rSCAN predicts that trigonal Sn2SiC (#156) (uniaxially strained by +1% along [0001]) has a density of states within about 0.2 eV of the Fermi level of 0.156 states/eV per atom and a mean Fermi velocity of 3.495 10⁵ m/s. r²SCAN+U predicts that rhombohedral Na3Fe(SO4)3 (#148) has an electrons per atom (filled shells, Fe 3d) of 5.6, a band centre from the valence band top (filled shells, Fe 3d) of -5.89 eV, an electrons per atom (filled shells, S 3p) of 1.2, a band centre from the valence band top (filled shells, S 3p) of -6.08 eV, an electrons per atom (filled shells, O 2p) of 4.9 and a band centre from the valence band top (filled shells, O 2p) of -2.87 eV. r²SCAN predicts that tetragonal TaIr5Ga4 (#123) has a field gradient's asymmetry (Ta) of 0.00. HSE gives a Ge_P center in tetragonal MgGeP2 (#122) a transition level above valence band (+1/0) of 0.41 eV, a transition level below conduction band (+1/0) of 1.70 eV, a transition level above valence band (0/-1) of 1.05 eV and a transition level below conduction band (0/-1) of 1.06 eV. r²SCAN gives trigonal ordered Si0.5Ge0.5 (#156) an elastic constant C33 of 194.7 GPa, an elastic constant C44 of 53.56 GPa, a Poisson's ratio (Hill average) of 0.200, a Vickers hardness (empirical estimate) of 9.567 GPa, a longitudinal speed of sound in a polycrystal of 6.560 km/s and a transverse speed of sound in a polycrystal of 4.017 km/s. r²SCAN predicts that cubic PuPt4Au (#216) has a states at Fermi level with spin-orbit coupling of 0.52 per eV per atom. r²SCAN gives Zr6CO2 (P-31m) a states at the Fermi level of 0.82 per eV per atom. r²SCAN gives a (110)-oriented surface of orthorhombic MgTe2O5 (#60) (top layer O, then Mg, from the bulk band edges) a surface electron affinity of 3.36 eV. GLLB-SC predicts that trigonal Ba2SrAs2 (#164) has a calculated band gap of 1.46 eV. r²SCAN gives Ca2YSbO6 (R-3) (remark: without LO-TO splitting) a top optical phonon of 737 cm⁻¹. r²SCAN gives Cr2Mn3Ga (P-3m1) an energy of formation of -0.09 eV per atom. derived from AMSET without the carriers' screening of phonons (r²SCAN's bands fitted to HSE06's, with spin-orbit coupling), and from the phonons' Boltzmann equation (r²SCAN+rVV10) gives BaCu2Se2 (Pnma) a peak figure of merit with holes at 900 K for the lattice scaled from 300 K of 0.753. r²SCAN predicts that orthorhombic CuGaTeS (#24) has a mean phonon frequency (Cu) of 114 cm-1, a mean phonon frequency (Ga) of 168 cm-1, a mean phonon frequency (Te) of 125 cm-1 and a mean phonon frequency (S) of 253 cm-1. r²SCAN predicts that tetragonal Ba2InO4 (#139) has a bulk modulus of 96 GPa. HSE predicts that Mn6NiBi2 (P-62m) (-3% biaxial strain in the (10-10) plane, other dimensions held) (remark: doubtful) has a spin polarisation near the Fermi level of 14.67 %. r²SCAN+rVV10 gives tetragonal Ti2Ge (#140) a density of states within about 0.4 eV of the Fermi level of 0.557 states/eV per atom. HSE predicts that tetragonal Pd2PtSn (#123) ((001) biaxial strain, ε = -4.5%) has a volume of 15.3 Å³ per atom. Measurements on Nb2O5 (phase not stated) find a formation enthalpy of -462.96 kcal/mol (298 K). r²SCAN predicts that Nb2O5 (I4mm) has an energy of formation of -2.87 eV per atom. r²SCAN+U predicts that orthorhombic MgVO3 (#63) has an energy of formation of -2.75 eV per atom. r²SCAN+U gives a V_La^0 center in trigonal LaCrTeO6 (#163) (La-rich regime) a change of net moment of 1 μB. r²SCAN predicts that monoclinic Tl3Al13S21 (#8) has an energy above hull of 0.0 meV/atom, a cohesive energy of 4.31 eV/atom, a density of 3.15 g/cm³ and a formation energy with spin-orbit coupling of -1.186 eV/atom. r²SCAN+U+rVV10 gives triclinic RbTlFe2Br8 (#2) a sizes of spin moments (with spin-orbit coupling, Fe) of 3.88 μB. r²SCAN predicts that Cr3Si-type Nb3Rh (remark: metallic, and in good metals electrons carry most of the heat) has an electronic thermal conductivity by Wiedemann Franz at 300 K of 23 W/(m K), a bulk over shear modulus of 2.26, a longitudinal sound speed of 6.04 km/s, a transverse sound speed of 3.19 km/s, a mean sound speed of 3.56 km/s, a Debye temperature of 412 K and a minimum lattice thermal conductivity of 1.0 W/(m K). r²SCAN+U gives cubic BaSrCaFeO6 (#216) a states at the Fermi level of 0.39 per eV per atom.